## α-Ga4GeO8 (C2/m)
DFT-r2SCAN results
mean distance from Ga to its 4 nearest neighbours: 1.897 Å